{"formula": "orthorhombic MnFeCo₃Pd₃", "sg": "No. 47", "xc": "PET-OMat-S (machine-learned potential)", "unit cell volume [Å³]": 104.5, "number of formula units Z": 1, "volume per atom [Å³]": 13.06}
{"formula": "HgZn3S2Te2", "sg": "P3m1", "xc": "DFT-LDA", "cell volume V [Å³]": 193.4, "number of formula units Z": 1}
{"formula": "hexagonal lanthanum aluminum germanide (LaAlGe)", "sg": "No. 187", "xc": "DFT-LDA", "cell volume (3 atoms) [Å³]": 66.92}
{"formula": "monoclinic Sr₂AcSbO₆", "sg": "No. 14", "xc": "r²SCAN", "unit cell volume (20 atoms) [Å³]": 312.6, "volume per atom [Å³]": 15.63}
{"formula": "monoclinic CaSn₂O₅", "sg": "No. 15", "xc": "r²SCAN", "unit cell volume (32 atoms) [Å³]": 450.3}
{"formula": "tetragonal Mn₂Co₅GeB₂", "sg": "No. 127", "xc": "r²SCAN", "volume of the conventional unit cell [Å³]": 203.0, "number of formula units Z": 2}
{"formula": "Nb2Mn", "sg": "I4/mmm", "xc": "GGA-PBEsol", "conventional cell volume (Z = 2) [Å³]": 91.12}
{"formula": "hexagonal MgHf₂Cu₆", "sg": "No. 191", "xc": "r²SCAN", "unit cell volume [Å³]": 132.7, "number of atoms in the cell": 9}
{"formula": "tetragonal BaIrNiSi₂", "sg": "No. 119", "xc": "GGA-PBEsol", "unit cell volume [Å³]": 192.9, "number of formula units Z": 2}
{"formula": "tetragonal Ti₃Re₂Ga", "sg": "No. 123", "xc": "r²SCAN", "conventional cell volume [Å³]": 91.26, "number of atoms in the cell": 6}
{"formula": "rhombohedral Pt₃Te₂", "sg": "No. 155", "xc": "HISS", "unit cell volume (hexagonal axes, Z = 3) [Å³]": 312.7}
{"formula": "rhombohedral Li₂TaNbS₆", "sg": "No. 146", "xc": "GGA-PBEsol", "cell volume V (hexagonal axes) [Å³]": 570.5, "number of atoms in the cell": 30}